{"compound": "rhombohedral CsKO8BrCl", "space_group": "R3m, No. 160", "method": "evGW0@r²SCAN", "photon energy at which the absorption coefficient reaches 10 μm⁻¹ [eV]": 10.15, "R(589 nm) [%]": 3.928, "refractive index at 589 nm": 1.494, "extinction coefficient at 589 nm": 0.000, "refractive index at 193 nm": 1.568, "extinction coefficient at 193 nm": 0.000}
{"compound": "rhombohedral RbScSe2 (rubidium scandium selenide)", "space_group": "R-3m, No. 166", "method": "SevenNet-l3i5 (machine-learned potential)", "lowest Γ-point phonon frequency excluding acoustic modes (imaginary reported as negative) [cm⁻¹]": 66.39}
{"compound": "rhombohedral Pd2PtAg2 intermetallic", "space_group": "R-3m, No. 166", "method": "r²SCAN", "μ_Pd [μB]": 0.23, "μ_Pt [μB]": 0.28}
{"compound": "Ag8Zn2Sn", "space_group": "C2/m", "method": "r²SCAN", "orbital-resolved DOS at EF for Ag 4d (eV⁻¹ per Ag atom)": 0.037, "orbital-resolved DOS at EF for Zn 3d (eV⁻¹ per Zn atom)": 0.003, "orbital-resolved DOS at EF for Sn 5s (eV⁻¹ per Sn atom)": 0.074, "orbital-resolved DOS at EF for Sn 5p (eV⁻¹ per Sn atom)": 0.60}
{"compound": "defect chalcopyrite ZnAl2Se4", "system": "Zn vacancy", "method": "r²SCAN with HSE06 band edges", "zero-phonon transition energy for electron capture by the q = -1 defect [eV]": 1.81, "Franck–Condon shift for electron capture at charge -1 [eV]": 0.37, "avg. phonon energy (e⁻ capture at q = -1) [meV]": 35, "S (Huang–Rhys, lower bound) for e⁻ capture at q = -1": 10.7, "classical energy barrier to non-radiative electron capture by the defect in charge state -1 [eV]": 1.40, "vertical emission energy for radiative electron capture by the -1 state [eV]": 1.44}
{"compound": "hexagonal LaPtCu4 intermetallic", "space_group": "P-6m2, No. 187", "method": "r²SCAN", "C11 [GPa]": 177, "C12 [GPa]": 101, "C13 [GPa]": 89.9, "C33 [GPa]": 214, "C44 [GPa]": 35.0}
{"compound": "amorphous silicon aluminum zirconium oxynitride (Si0.65Al0.21Zr0.14O0.74N0.77)", "method": "r²SCAN+rVV10", "remark": "a learned potential made the glass", "harmonic heat capacity at 500 K [J g⁻¹ K⁻¹]": 0.843, "harmonic heat capacity at 600 K [J g⁻¹ K⁻¹]": 0.897}
{"compound": "tetragonal LaRhIrSb2 (lanthanum rhodium iridium antimonide)", "space_group": "P4/nmm, No. 129", "method": "r²SCAN", "formation enthalpy [eV/atom]": -0.87}